Computed values

With r2SCAN, we obtain for Ga2N4W (space group Pmn21) a magnetic moment of 0.00 μB per formula unit.

With r2SCAN, we obtain for CaCdHf2O6 (space group R-3) a magnetic moment of 0.00 μB per formula unit.